CoAgAl5 (space group R3m) by PBEsol+DMFT -> Sommerfeld coefficient 13.909 mJ/(mol K²)
SrCuBr4 (space group I4/mcm) by PBEsol+DMFT -> Sommerfeld coefficient 11.202 mJ/(mol K²)
NbV4Fe5(110) (space group P4/mmm), 4.0 Å thick film by PBEsol+DMFT -> Sommerfeld coefficient 30.35 mJ/(mol K²)
Mo2Co5Rh (space group Amm2) by PBEsol+DMFT -> Sommerfeld coefficient 33.800 mJ/(mol K²)
MoVFeAl (space group P4mm) by PBEsol+DMFT -> Sommerfeld coefficient 46.52 mJ/(mol K²)
Ti6O (space group P-31m) by PBEsol+DMFT -> Sommerfeld coefficient 13.006 mJ/(mol K²)
Co2Pt3Ni2 (space group I4mm) by PBEsol+DMFT -> Sommerfeld coefficient 112.56 mJ/(mol K²)
V4Fe (space group I4/m), under an applied pressure of 6 GPa by PBEsol+DMFT -> Sommerfeld coefficient 12.210 mJ/(mol K²)
Nb3Bi (space group Pm-3n) by PBEsol+DMFT -> Sommerfeld coefficient 3.540 mJ/(mol K²)
MnP-type PdSi (space group Pnma) by PBEsol+DMFT -> Sommerfeld coefficient 1.100 mJ/(mol K²)
Nb4In3 (space group I4/mmm), at the lattice parameters of Nb4Al3 by PBEsol+DMFT -> Sommerfeld coefficient 14.098 mJ/(mol K²)
BaRu2GeP (space group I4mm) by PBEsol+DMFT -> Sommerfeld coefficient 5.490 mJ/(mol K²)
Ta2NbWC4(110) (space group P4mm), 4.4 Å thick film by PBEsol+DMFT -> Sommerfeld coefficient 7.704 mJ/(mol K²)
Ir2Cu2S5O (space group P1) by PBEsol+DMFT -> Sommerfeld coefficient 5.25 mJ/(mol K²)
Sc2RuIrZn2 (space group Pm) by PBEsol+DMFT -> Sommerfeld coefficient 7.980 mJ/(mol K²)
TiRhNi2 (space group I4/mmm), under an applied pressure of 4.5 GPa by PBEsol+DMFT -> Sommerfeld coefficient 28.020 mJ/(mol K²)
WTiSiGe3 (space group C2) by PBEsol+DMFT -> Sommerfeld coefficient 5.304 mJ/(mol K²)
WCo(11-20) (space group R-3m), 4.0 Å thick film by PBEsol+DMFT -> Sommerfeld coefficient 18.200 mJ/(mol K²)
Ta5VSe4 (space group Cmmm) by PBEsol+DMFT -> Sommerfeld coefficient 8.77 mJ/(mol K²)
Co4PtNiAl2 (space group Cmmm) by PBEsol+DMFT -> Sommerfeld coefficient 78.112 mJ/(mol K²)
Sr2TiNbO6 (space group I4/m), on the lattice of Sr2AlNbO6 by PBEsol+DMFT -> Sommerfeld coefficient 7.25 mJ/(mol K²)
RuAl2 (space group I4/mmm) by PBEsol+DMFT -> Sommerfeld coefficient 0.660 mJ/(mol K²)
rutile NbO2, at the lattice parameters of MoO2 by PBEsol+DMFT -> Sommerfeld coefficient 9.756 mJ/(mol K²)
RuIr4Si5 (space group Cmmm), at the lattice parameters of RuCo4Si5 by PBEsol+DMFT -> Sommerfeld coefficient 13.64 mJ/(mol K²)